Q: What does PET-OMAD-S (machine-learned potential) give for hexagonal MoZr5N6 [P-6m2]?
A: The volume of the unit cell is 136.3 Å³ and the number of atoms in the cell is 12.

Q: What does PBEsol give for tetragonal KRb4CuO2Se [P4/mmm]?
A: The volume of the unit cell (9 atoms) is 269.3 Å³ and the volume per atom is 29.92 Å³.

Q: What does PBEsol give for tetragonal ZrVCN [P4/mmm] (remark: doubtful)?
A: The volume of the unit cell (4 atoms) is 42.77 Å³.

Q: What does r2SCAN give for hexagonal Sc6MnAs2 [P-62m]?
A: The volume of the unit cell (9 atoms) is 178.8 Å³.

Task: estimate the r2SCAN+rVV10 result for orthorhombic SrAg2Sn2Cl8 [Pnn2].
Answer: volume of the unit cell (Z = 2) 709.0 Å³ and volume per atom 27.27 Å³

Q: What does revTPSS give for fluorite urania?
A: The volume of the unit cell is 156.0 Å³ and the number of formula units Z is 4.

Q: What does r2SCAN+U give for orthorhombic NiMnTiO4 [Imma]?
A: The volume of the unit cell (28 atoms) is 309.7 Å³.

Q: What does r2SCAN give for Sr2AuBi [Fm-3m]?
A: The volume of the unit cell is 506.2 Å³, the number of atoms in the cell is 16 and the volume per atom is 31.64 Å³.

Q: What does revPBE give for triclinic strontium lithium nitridoaluminate [P-1]?
A: The volume of the unit cell is 430.6 Å³ and the number of atoms in the cell is 36.

Task: estimate the HSE06 result for tetragonal AgHfPd2 [P4/mmm].
Answer: volume of the unit cell 67.90 Å³, number of formula units Z 1 and volume per atom 16.97 Å³

Task: estimate the SevenNet-l3i5 (machine-learned potential) result for tetragonal MgHgS2 [P-4m2].
Answer: volume of the unit cell 100.2 Å³, number of formula units Z 1 and volume per atom 25.05 Å³

Q: What does r2SCAN give for rhombohedral Cu15Zr16N16S16 [R3m]?
A: The volume of the unit cell (hexagonal axes) is 2727 Å³ and the number of formula units Z is 3.

Q: What does HSE06+D3 give for orthorhombic BiSbSeS2 [Pnma]?
A: The volume of the unit cell is 488.0 Å³ and the number of atoms in the cell is 20.

Q: What does Stillinger-Weber (force field) give for Cd4S2SeTe [P3m1]?
A: The volume of the unit cell (8 atoms) is 220.9 Å³.

Task: estimate the SCAN result for trigonal Bi3Sb2Te [P-3m1].
Answer: volume of the unit cell 192.6 Å³ and number of formula units Z 1

Task: estimate the revTPSS result for tetragonal HfTe [I41md].
Answer: volume of the unit cell 182.9 Å³ and number of atoms in the cell 8

Q: What does PBEsol give for rhombohedral Zn2SnSiO6 [R3]?
A: The volume of the unit cell (hexagonal axes) is 296.1 Å³, the number of formula units Z is 3 and the volume per atom is 9.871 Å³.

Task: estimate the r2SCAN+D3(BJ) result for monoclinic C6H8N2Se2 [P21/c].
Answer: volume of the unit cell (Z = 2) 407.2 Å³ and volume per atom 11.31 Å³

Task: estimate the vdW-DF-cx result for tetragonal Ni2CuIn [P4/mmm].
Answer: volume of the unit cell (Z = 1) 52.40 Å³

Task: estimate the r2SCAN result for In3Al2P4Sb [Cm].
Answer: volume of the unit cell 504.1 Å³ and number of formula units Z 2

Task: estimate the PBE result for orthorhombic ZrNiAs [Pnma].
Answer: volume of the unit cell (Z = 4) 186.2 Å³

Task: estimate the r2SCAN-L result for trigonal AuAgF6 [P312].
Answer: volume of the unit cell (Z = 1) 115.8 Å³

Task: estimate the PBEsol result for rhombohedral ScAuTe2 [R-3m].
Answer: volume of the unit cell (hexagonal axes) 303.2 Å³ and number of formula units Z 3

Q: What does HSE06 give for cubic MgPtCuPb [F-43m]?
A: The volume of the unit cell is 283.5 Å³ and the number of atoms in the cell is 16.

Task: estimate the r2SCAN+D3(BJ)-ATM result for tetragonal CaSnAs2 [I-42d].
Answer: volume of the unit cell (Z = 4) 463.3 Å³

Q: What does SevenNet-l3i5 (machine-learned potential) give for Co3Ni3Sn4Te2S2 [Cm] (remark: doubtful: it relaxed to a cell whose proportions differ from the given one's by over 8%)?
A: The volume of the unit cell is 511.5 Å³ and the number of atoms in the cell is 28.

Task: estimate the PBEsol result for orthorhombic Rh3CuZn2 [Cmmm].
Answer: volume of the unit cell 310.8 Å³, number of atoms in the cell 24 and volume per atom 12.95 Å³

Q: What does optB86b-vdW give for PrN [R3m]?
A: The volume of the unit cell (hexagonal axes, Z = 3) is 105.1 Å³.

Task: estimate the MACE-MPA-0 (machine-learned potential) result for A15 Ta3Ge.
Answer: volume of the unit cell (Z = 2) 133.3 Å³

Q: What does r2SCAN+rVV10 give for tetragonal Ti7Bi [I4/mmm]?
A: The volume of the unit cell (16 atoms) is 289.4 Å³.

Q: What does r2SCAN give for K3VO4 [I-42m]?
A: The volume of the unit cell is 321.6 Å³ and the number of formula units Z is 2.

Task: estimate the PBEsol result for monoclinic AgGaOS [P21/c].
Answer: volume of the unit cell (Z = 4) 286.9 Å³